Calculated properties

TaMn2B4 [Immm] | r2SCAN | percentage change in lattice constant a for a volume change of 1%: 0.28 | relative change in lattice constant b (%) for a volume expansion of 1%: 0.38 | axial strain ε$_{c}$ (%) at a volume strain of 1%: 0.34
beta-Mn$_{3}$Al$_{9}$Si | r2SCAN | percentage change in lattice constant a for a volume change of 1%: 0.31 | axial strain ε$_{c}$ (%) at a volume strain of 1%: 0.39
Ho(OH)3 [P63/m] | r2SCAN | percentage change in lattice constant a for a volume change of 1%: 0.44 | axial strain ε$_{c}$ (%) at a volume strain of 1%: 0.12
InAsTe$_{3}$ [P2$_{1}$/m, monoclinic] | r2SCAN+rVV10 | percentage change in lattice constant a for a volume change of 1%: 0.22 | relative change in lattice constant b (%) for a volume expansion of 1%: 0.14 | axial strain ε$_{c}$ (%) at a volume strain of 1%: 0.64
CaBiO3 [R3] | r2SCAN | percentage change in lattice constant a for a volume change of 1%: 0.22 | axial strain ε$_{c}$ (%) at a volume strain of 1%: 0.56
BaSeF [C2/m, monoclinic] | r2SCAN+rVV10 | percentage change in lattice constant a for a volume change of 1%: 0.24 | relative change in lattice constant b (%) for a volume expansion of 1%: 0.24 | axial strain ε$_{c}$ (%) at a volume strain of 1%: 0.50
SmScSi [I4/mmm, tetragonal] | r2SCAN | percentage change in lattice constant a for a volume change of 1%: 0.36 | axial strain ε$_{c}$ (%) at a volume strain of 1%: 0.28
3R-MoS2 [R3m] | r2SCAN+rVV10 | percentage change in lattice constant a for a volume change of 1%: 0.09 | axial strain ε$_{c}$ (%) at a volume strain of 1%: 0.83
orthorhombic SrSnO3 [Pnma] | r2SCAN | percentage change in lattice constant a for a volume change of 1%: 0.36 | relative change in lattice constant b (%) for a volume expansion of 1%: 0.33 | axial strain ε$_{c}$ (%) at a volume strain of 1%: 0.31
SrNb$_{2}$V$_{2}$O$_{11}$ [Cm, monoclinic] | r2SCAN | percentage change in lattice constant a for a volume change of 1%: 0.32 | relative change in lattice constant b (%) for a volume expansion of 1%: 0.18 | axial strain ε$_{c}$ (%) at a volume strain of 1%: 0.52
nickel selenite (NiSeO$_{3}$) [Pnma, orthorhombic] | r2SCAN+U | percentage change in lattice constant a for a volume change of 1%: 0.37 | relative change in lattice constant b (%) for a volume expansion of 1%: 0.40 | axial strain ε$_{c}$ (%) at a volume strain of 1%: 0.23
CsGd2Ag3Te5 [Cmcm] | r2SCAN+rVV10 | percentage change in lattice constant a for a volume change of 1%: 0.26 | relative change in lattice constant b (%) for a volume expansion of 1%: 0.38 | axial strain ε$_{c}$ (%) at a volume strain of 1%: 0.35
RbSn$_{2}$Cl$_{5}$ [I4/mcm, tetragonal] | r2SCAN+rVV10 | percentage change in lattice constant a for a volume change of 1%: 0.24 | axial strain ε$_{c}$ (%) at a volume strain of 1%: 0.53